TaNiRh (C2) was studied in vdW-DF2, where its volume of the unit cell (6 atoms) equals 91.87 Å³.

PtCuGaCd (F-43m) was studied in DFT-r2SCAN, where its volume of the unit cell equals 246.0 Å³ and its number of formula units Z equals 4.

Within PET-OMat-S (machine-learned potential), CoAuSn8 (C222) is found to have a volume of the unit cell (Z = 2) of 490.1 Å³.

Within DFT-r2SCAN, Hf2ZrN (P63/mmc) is found to have a volume of the unit cell of 140.0 Å³ and a number of atoms in the cell of 8.

CuCoInO4 (P-1) was studied in r2SCAN+U, where its volume of the unit cell (28 atoms) equals 312.5 Å³.

MoBiAs (C2/m) was studied in DFT-PBEsol, where its volume of the unit cell (12 atoms) equals 263.7 Å³ and its volume per atom equals 21.98 Å³.

MoCu2Al (P2/m) was studied in SevenNet-l3i5 (machine-learned potential), where its volume of the unit cell equals 55.47 Å³ and its number of formula units Z equals 1.

Within DFT-r2SCAN, tetragonal silicon(IV) sulfide (I-42d) is found to have a volume of the unit cell (12 atoms) of 268.4 Å³.

Within DFT-HSE06, Cs2SnHg2Te4 (C2/m) is found to have a volume of the unit cell of 699.3 Å³ and a number of atoms in the cell of 18.

Within r2SCAN+rVV10, NaSiB (P63/mmc) is found to have a volume of the unit cell of 94.86 Å³, a number of formula units Z of 2 and a volume per atom of 15.81 Å³.

Within DFT-r2SCAN, PtAu4 (Cmmm) is found to have a volume of the unit cell (10 atoms) of 175.3 Å³.

Within SevenNet-l3i5 (machine-learned potential), Mg3ZnO4 (Imm2) is found to have a volume of the unit cell of 184.0 Å³ and a number of formula units Z of 2.